| compound | symmetry | method | result |
|---|---|---|---|
| Hg₆O₃Br | P1̄ | r2SCAN+D4 | mass density 9.43 g/cm3 |
| ordered CuIn₀.₅Al₀.₅O₂ | R3̄m | PET-OMat-S+D3(BJ) (machine-learned potential) | average volume per atom 11.9 Å³/atom |